r2SCAN meta-GGA run on CdGa2SeS3 in P1 finished: unit cell volume (7 atoms) = 165.6 Å³
DFT (PBEsol) run on Sc2TaNbO8 in No. 3 finished: unit cell volume (12 atoms) = 138.3 Å³